rhombohedral LiSr3SbO6 (R-3c) | r2SCAN meta-GGA | distance to the convex hull: 0.0 meV per atom | cohesive energy: 5.03 eV atom⁻¹ | ρ: 5.23 g/cm3 | ΔHf (incl. SOC): -2.615 eV atom⁻¹
hexagonal LaSF (lanthanum sulfofluoride) (P63/mmc) | r2SCAN meta-GGA | distance to the convex hull: 30 meV per atom | cohesive energy: 6.02 eV atom⁻¹ | ρ: 5.36 g/cm3; vs lab value: LaSF (tetragonal PbFCl type, P4/nmm): density 5.54 g/cm³ (298 K, directly measured, not X-ray)
monoclinic Rb3Ca2NpSe6 (C2/m) | r2SCAN+rVV10 | distance to the convex hull: 32 meV per atom | cohesive energy: 4.08 eV atom⁻¹ | ρ: 4.72 g/cm3 | ΔHf (incl. SOC): -1.746 eV atom⁻¹
monoclinic AcCuIO6 (C2) | r2SCAN meta-GGA | distance to the convex hull: 0.0 meV per atom | cohesive energy: 4.33 eV atom⁻¹ | ρ: 6.67 g/cm3 | ΔHf (incl. SOC): -1.457 eV atom⁻¹